DFT results

When I-42m Cu2ZnGeS4(110) on P63/mmc LiO(11-20) is calculated with r2SCAN+rVV10, the work of separation (WoS) is 0.56 J/m², the closest atomic contact across the interface is 1.91 Å and the interface dipole (ID) is 0.85 eV.

We ran DFT (r2SCAN) on a Ti5As3(10-10) slab [No. 193] and found that its work function is 4.23 eV.

We ran DFT (r2SCAN) on Ca3Ce2PaN6 [No. 12] and found that its magnitude of the Ce spin magnetic moment with spin-orbit coupling is 0.46 Bohr magnetons and its total spin magnetic moment with spin-orbit coupling is 0.98 μB per formula unit.

We ran hybrid DFT (HSE06) on C14H17NO6S [No. 2] and found that its computed lowest direct bandgap is 3.53 eV and its computed band gap including spin-orbit coupling is 3.46 eV.

When the (103) surface of Ti5Cu3 [P4/mmm] is calculated with DFT (r2SCAN), the surface energy per unit area is 2.08 J/m².

When Ga4Al2In2TeSe3S4 [No. 8] is calculated with rev-vdW-DF2, the theoretical density is 4.336 g cm⁻³, the mean distance to the closest neighbouring atom is 2.480 Å, the length of lattice vector a is 32.72 Å, the b is 3.820 Å, the c-axis lattice parameter is 6.597 Å and the cell angle beta (conventional cell) is 101.4 degrees.

When RbAg3Cd(CN)6 [No. 149] is calculated with DFT (r2SCAN), the V_zz(Rb) is 1.49 ×10²¹ V/m², the EFG asymmetry (Rb) is 0.00, the absolute value of the nuclear quadrupole coupling constant of rubidium is 4.82 MHz, the position of the highest-frequency peak in the rubidium NQR spectrum is 2.41 MHz, the V_zz(Ag) is -33.5 ×10²¹ V/m² and the EFG asymmetry (Ag) is 0.04.

We ran r2SCAN with HSE06 band edges on a Zn dopant on a Mg site (ZnMg) in B3 MgS (in the growth limit that most favours this defect) and found that its defect formation energy of the 0 charge state for E_F at the valence band edge is 0.14 eV and its defect formation energy of the -1 charge state for E_F at the valence band edge is 5.41 eV.